DFT results

- Cu$_{2}$CdSnS$_{2}$TeSe (P1): HSE06 CBM effective mass 0.11 m₀